{"compound": "H2 O12 Si4 Zn3", "space_group": "P-1, no. 2", "method": "r2SCAN+rVV10", "layer spacing in the crystal [Å]": 9.24, "shortest contact between layers [Å]": 2.97}